Calculated properties

Formula	Space group	System	Functional	Frequency below which heat is carried in 100 nm grains (50%) [cm-1]	Frequency below which heat is carried in 100 nm grains (90%) [cm-1]
NaLa2(CO3)3F	No. 187	temp. 300 K	r²SCAN	69	197
ZnAlON	No. 29	temp. 600 K	r²SCAN	156	350